1. Nb-W compound Nb2W (I4/mmm): PBEsol with the coupling to phonons Sommerfeld constant γ 10.46 mJ/(mol K²)
2. ThAsS (P4/nmm): PBEsol with the coupling to phonons Sommerfeld constant γ 3.19 mJ/(mol K²)
3. Cu-In compound CuIn (P6/mmm): PBEsol with the coupling to phonons Sommerfeld constant γ 2.07 mJ/(mol K²)
4. LaBi3 (Pm-3m): PBEsol with the coupling to phonons Sommerfeld constant γ 9.62 mJ/(mol K²)
5. Pd3TlInSe2 (R-3m): PBEsol with the coupling to phonons Sommerfeld constant γ 8.88 mJ/(mol K²)
6. Ca2ZnSi3 (Imm2): PBEsol with the coupling to phonons Sommerfeld constant γ 5.58 mJ/(mol K²)
7. zirconium oxide Zr3O (R-3c): PBEsol with the coupling to phonons Sommerfeld constant γ 4.29 mJ/(mol K²)
8. In-Pb compound InPb3 (Pm-3m): PBEsol with the coupling to phonons Sommerfeld constant γ 10.72 mJ/(mol K²)
9. NaGaSi (P4/nmm): PBEsol with the coupling to phonons Sommerfeld constant γ 1.92 mJ/(mol K²)
10. Os-Hg compound OsHg3 (Pm-3m): PBEsol with the coupling to phonons Sommerfeld constant γ 2.92 mJ/(mol K²)
11. Hg-Tl compound Hg3Tl (Pm-3m): PBEsol with the coupling to phonons Sommerfeld constant γ 5.30 mJ/(mol K²)
12. Hf2Si (I4/mcm): PBEsol with the coupling to phonons Sommerfeld constant γ 3.83 mJ/(mol K²)
13. BaMoOsP2 (I-4m2): PBEsol with the coupling to phonons Sommerfeld constant γ 15.26 mJ/(mol K²)
14. Ti3C2As (P63/mmc): PBEsol with the coupling to phonons Sommerfeld constant γ 14.49 mJ/(mol K²)
15. Sr-Pt compound SrPt2 (Fd-3m): PBEsol with the coupling to phonons Sommerfeld constant γ 8.61 mJ/(mol K²)
16. yttrium rhodium boride YRh3B2 (P6/mmm): PBEsol with the coupling to phonons Sommerfeld constant γ 8.13 mJ/(mol K²)
17. lanthanum yttrium rhodium hydride LaYRh6H2 (Fm-3m): PBEsol with the coupling to phonons Sommerfeld constant γ 21.68 mJ/(mol K²)
18. Pd-Pt-Al compound PdPtAl2 (Fm-3m): PBEsol with the coupling to phonons Sommerfeld constant γ 4.98 mJ/(mol K²)
19. ThRhSi (P63/mmc): PBEsol with the coupling to phonons Sommerfeld constant γ 21.37 mJ/(mol K²)
20. A15 AuTi3: PBEsol with the coupling to phonons Sommerfeld constant γ 11.80 mJ/(mol K²)
21. magnesium nickel arsenide MgNiAs (F-43m): PBEsol with the coupling to phonons Sommerfeld constant γ 5.41 mJ/(mol K²)
22. rhombohedral CaC6: PBEsol with the coupling to phonons Sommerfeld constant γ 6.25 mJ/(mol K²)
23. actinium copper oxide AcCuO3 (Pm-3m): PBEsol with the coupling to phonons Sommerfeld constant γ 3.60 mJ/(mol K²)
24. La-Mg-Al compound La2Mg3Al (P63/mmc): PBEsol with the coupling to phonons Sommerfeld constant γ 27.64 mJ/(mol K²)